Calculated properties

Task: estimate the the study of doping limits (r2SCAN, against HSE06's band edges) result for orthorhombic Sr2PbO4 (Pbam).
Answer: p-type doping limit above the valence-band top 0.98 eV and n-type doping limit below the conduction-band bottom -0.33 eV

Task: estimate the the study of doping limits (r2SCAN, against HSE06's band edges) result for orthorhombic SrGa2S4 (Fddd).
Answer: p-type doping limit above the valence-band top 0.07 eV and n-type doping limit below the conduction-band bottom 0.54 eV

Q: What does the study of doping limits (r2SCAN+rVV10, against HSE06's band edges) give for monoclinic Bi3SbTe6 (P21/m)?
A: The p-type doping limit above the valence-band top is 0.12 eV.

Task: estimate the the study of doping limits (r2SCAN, against HSE06's band edges) result for tetragonal CaTm2Ge4O12 (P4/nbm).
Answer: p-type doping limit above the valence-band top 2.63 eV and n-type doping limit below the conduction-band bottom 1.43 eV